Calculated properties

ScMg6Y [P4/mmm] / GGA-PBEsol / volume of the conventional unit cell 188.9 Å³ / number of atoms in the cell 8 / volume per atom 23.62 Å³
Co3KCs2Se6 [C2/m, monoclinic] / GGA-PBEsol / unit cell volume (24 atoms) 529.5 Å³
Y2BF9 [P2_1/m, monoclinic] / r2SCAN+rVV10 / unit cell volume 299.8 Å³ / number of atoms in the cell 24
Zr5Ge3Si [P6_3/mcm, hexagonal] / r²SCAN / conventional cell volume 339.8 Å³ / number of atoms in the cell 18 / volume per atom 18.88 Å³
Ca4SrSb4 [Cmce, orthorhombic] / r2SCAN+rVV10 / volume of the conventional unit cell (36 atoms) 1133 Å³
Sr3CuGa2 [Pnma] / r²SCAN / unit-cell volume 731.8 Å³ / number of atoms in the cell 24
Li2MoO4 [Fd-3m] / r2SCAN+U / unit cell volume (56 atoms) 595.8 Å³ / volume per atom 10.64 Å³
Ni2Co6Ti3Sc [R3m, rhombohedral] / GGA-PBEsol / cell volume (hexagonal axes) 436.9 Å³ / number of formula units Z 3